First-principles data

EuReH9 [Cmcm] by DFT-r2SCAN -> net magnetic moment 7.00 μB per formula unit
antiperovskite Er$_3$InC by DFT-r2SCAN (remark: 4f moments left out) -> total spin moment 0.00 μB per formula unit
trigonal Mg$_2$CdO$_3$ [P$\bar{3}$m1] by DFT-r2SCAN -> total magnetization per formula unit 0.00 μB
monoclinic Pb$_7$HgTi$_{12}$O$_{32}$ [Cm] by HSE06+D3 -> total spin moment per formula unit 0.00 μB